DFT results

Compound, Space group, Method, Result
rhombohedral UBa3NaS6, "R-3c, #167", r2SCAN+rVV10, total magnetic moment per formula unit 0.00 μ_B
Ca3Y3Al2, Im-3m, r2SCAN meta-GGA, total moment μ_tot 0.00 μB per formula unit
LiTi3N4, I4/mmm, r2SCAN meta-GGA, net magnetic moment 0.00 μB/formula unit
rhombohedral AcSi3, "R-3m, #166", r2SCAN meta-GGA, magnetic moment per formula unit 0.00 μB